DFT results

TaW2Mo in C2/m; LDA; volume of the unit cell (8 atoms) 125.8 Å³; volume per atom 15.72 Å³